DFT results

## Mo0.75W0.25Te2 on HfSe2
HSE06 with r²SCAN's spin-orbit shift results
calculated E_g(HfSe2): 1.13 eV
calculated E_g(Mo0.75W0.25Te2): 1.33 eV

## bilayer with PtSe2 on top of SnS2
HSE06 with r²SCAN's spin-orbit shift results
calculated E_g(SnS2): 2.46 eV
calculated E_g(PtSe2): 1.74 eV

## bilayer with PbBi2Te4 on top of ZrNCl
HSE06 with r²SCAN's spin-orbit shift results
calculated E_g(ZrNCl): 2.88 eV

## bilayer with CdBr2 on top of CdI2
HSE06 with r²SCAN's spin-orbit shift results
calculated E_g(CdI2): 3.12 eV
calculated E_g(CdBr2): 4.38 eV

## Mo0.75W0.25S2 on WSeS
HSE06 with r²SCAN's spin-orbit shift results
calculated E_g(WSeS): 1.90 eV
calculated E_g(Mo0.75W0.25S2): 2.06 eV

## SnS on Cu2WS4
HSE06 with r²SCAN's spin-orbit shift results
calculated E_g(Cu2WS4): 2.485 eV
calculated E_g(SnS): 2.126 eV

## bilayer with MoSSe on top of ZrS2
HSE06 with r²SCAN's spin-orbit shift results
calculated E_g(ZrS2): 1.98 eV
calculated E_g(MoSSe): 1.94 eV

## bilayer with BiOI on top of GaTe
HSE06 with r²SCAN's spin-orbit shift results
calculated E_g(GaTe): 2.11 eV
calculated E_g(BiOI): 2.01 eV